According to r2SCAN+rVV10, layered lithium chromium oxide has a unit cell volume (hexagonal axes) of 103.0 Å³ and a number of formula units Z of 3.

At the r²SCAN level, As₄Ga₄HgS (space group Cm, #8) shows a conventional cell volume (Z = 2) of 466.8 Å³.